crystal  symmetry  measured  method  remark  result
Ac2H2TeSe  P-3m1  -  r2SCAN meta-GGA  -  energy above the convex hull 3 meV atom⁻¹; cohesive energy per atom 4.38 eV atom⁻¹; mass density 7.69 g cm⁻³; DFT+SOC formation energy -1.618 eV atom⁻¹
LiTl2Cr3F12  C2  -  r²SCAN+U  -  energy above the convex hull 13 meV atom⁻¹; mass density 4.97 g cm⁻³; DFT+SOC formation energy -2.817 eV atom⁻¹
Ba4Eu4Zn3PtO15  P6_3mc  -  r2SCAN meta-GGA  -  energy above the convex hull 7 meV atom⁻¹; cohesive energy per atom 5.08 eV atom⁻¹; mass density 7.50 g cm⁻³; DFT+SOC formation energy -2.513 eV atom⁻¹
Be3(AsO4)2·2H2O  C2/c  -  r2SCAN meta-GGA  -  energy above the convex hull 0.0 meV atom⁻¹; cohesive energy per atom 4.67 eV atom⁻¹; mass density 3.02 g cm⁻³
K2NpTa3O12  R-3m  -  r2SCAN meta-GGA  -  energy above the convex hull 76 meV atom⁻¹; cohesive energy per atom 6.40 eV atom⁻¹; mass density 5.91 g cm⁻³; DFT+SOC formation energy -2.861 eV atom⁻¹
MnZrTaO6  P4_2nm  -  r²SCAN+U  -  energy above the convex hull 46 meV atom⁻¹; mass density 6.63 g cm⁻³; DFT+SOC formation energy -3.042 eV atom⁻¹
NaRaTiNbO6  F-43m  -  r2SCAN meta-GGA  -  energy above the convex hull 53 meV atom⁻¹; cohesive energy per atom 6.04 eV atom⁻¹; mass density 6.30 g cm⁻³; DFT+SOC formation energy -2.973 eV atom⁻¹
α-KLuW2O8  -  -  r2SCAN meta-GGA  -  energy above the convex hull 0.0 meV atom⁻¹; cohesive energy per atom 6.41 eV atom⁻¹; mass density 7.64 g cm⁻³; DFT+SOC formation energy -2.750 eV atom⁻¹
Zr6BI12  R-3  -  r²SCAN+rVV10  -  energy above the convex hull 0.0 meV atom⁻¹; cohesive energy per atom 4.27 eV atom⁻¹; mass density 5.58 g cm⁻³; DFT+SOC formation energy -1.115 eV atom⁻¹
Rb2CdPu3O12  P1  -  r2SCAN meta-GGA  -  energy above the convex hull 46 meV atom⁻¹; cohesive energy per atom 4.88 eV atom⁻¹; mass density 6.05 g cm⁻³; DFT+SOC formation energy -2.388 eV atom⁻¹
NaClF6  C2/m  -  r2SCAN meta-GGA  -  energy above the convex hull 51 meV atom⁻¹; cohesive energy per atom 2.14 eV atom⁻¹; mass density 2.45 g cm⁻³
Na2RaSi2O6  P2_1  -  r2SCAN meta-GGA  -  energy above the convex hull 5 meV atom⁻¹; cohesive energy per atom 5.56 eV atom⁻¹; mass density 4.40 g cm⁻³; DFT+SOC formation energy -2.829 eV atom⁻¹
LiSr2CoN2  P42/mnm  -  r2SCAN meta-GGA  -  energy above the convex hull 0.0 meV atom⁻¹; cohesive energy per atom 3.90 eV atom⁻¹; mass density 4.21 g cm⁻³
Na3TiF7  Cm  -  r2SCAN meta-GGA  -  energy above the convex hull 48 meV atom⁻¹; cohesive energy per atom 4.60 eV atom⁻¹; mass density 2.98 g cm⁻³
Cs5HI4  I4  -  r²SCAN+rVV10  -  energy above the convex hull 63 meV atom⁻¹; cohesive energy per atom 2.64 eV atom⁻¹; mass density 3.75 g cm⁻³; DFT+SOC formation energy -1.429 eV atom⁻¹
GdAuOSe  Cmme  -  r2SCAN meta-GGA  -  energy above the convex hull 41 meV atom⁻¹; cohesive energy per atom 5.28 eV atom⁻¹; mass density 9.73 g cm⁻³; DFT+SOC formation energy -2.070 eV atom⁻¹
Yb(SeO3)Cl  Pnma  -  r2SCAN meta-GGA  -  energy above the convex hull 0.0 meV atom⁻¹; cohesive energy per atom 4.41 eV atom⁻¹; mass density 5.18 g cm⁻³; DFT+SOC formation energy -2.036 eV atom⁻¹
SnSO4  Pnma  density = 4.18 g/cm³ (given as specific gravity), formation enthalpy = -887 kJ/mol (298.15 K)  r²SCAN+rVV10  -  energy above the convex hull 54 meV atom⁻¹; cohesive energy per atom 4.51 eV atom⁻¹; mass density 4.31 g cm⁻³; DFT+SOC formation energy -1.510 eV atom⁻¹
Rb4V6O12(TeO6)(TeO3)2  R-3c  -  r2SCAN meta-GGA  -  energy above the convex hull 0.0 meV atom⁻¹; cohesive energy per atom 5.01 eV atom⁻¹; mass density 3.86 g cm⁻³; DFT+SOC formation energy -2.142 eV atom⁻¹
LiSc2RuO6  P2_1/c  -  r2SCAN meta-GGA  -  energy above the convex hull 37 meV atom⁻¹; cohesive energy per atom 5.93 eV atom⁻¹; mass density 4.72 g cm⁻³
Cs3Er(PO4)2  P-3m1  -  r2SCAN meta-GGA  4f levels left out  energy above the convex hull 0.0 meV atom⁻¹; mass density 5.13 g cm⁻³
NaAgUS3  P21/m  -  r2SCAN meta-GGA  -  energy above the convex hull 21 meV atom⁻¹; cohesive energy per atom 4.37 eV atom⁻¹; mass density 5.37 g cm⁻³; DFT+SOC formation energy -1.318 eV atom⁻¹
SnSbSe2Br  P21/m  -  r²SCAN+rVV10  -  energy above the convex hull 52 meV atom⁻¹; cohesive energy per atom 3.07 eV atom⁻¹; mass density 5.29 g cm⁻³; DFT+SOC formation energy -0.428 eV atom⁻¹
PbTiV2O8  Cc  -  r2SCAN meta-GGA  -  energy above the convex hull 0.0 meV atom⁻¹; cohesive energy per atom 5.87 eV atom⁻¹; mass density 4.61 g cm⁻³; DFT+SOC formation energy -2.538 eV atom⁻¹